Crystal & Symmetry & Theory & Result \\
\hline
CaCuNiGa2 & I-4m2 & AM05 & cell volume (10 atoms) 169.3 Å³ \\
CaMgAg2Au4 & R-3m & r2SCAN meta-GGA & cell volume (hexagonal axes) 453.1 Å³; number of formula units Z 3 \\
Hg4S2SeTe & I-42m & DFT-LDA & cell volume 443.6 Å³; number of atoms in the cell 16 \\
Cs3Re2OCl10 & I4/mmm & r²SCAN+rVV10 & cell volume (Z = 2) 942.4 Å³ \\
Rb2LiFeF6 & Fm-3m & r²SCAN+U & cell volume (40 atoms) 551.6 Å³ \\
LiHF & C2/m & r2SCAN meta-GGA & cell volume 103.4 Å³; number of atoms in the cell 12 \\
zinc-blende SiGe & F-43m & BLYP & cell volume 185.9 Å³; number of atoms in the cell 8 \\
AlGaNb2O8 & Cm & r2SCAN meta-GGA & cell volume (24 atoms) 290.9 Å³ \\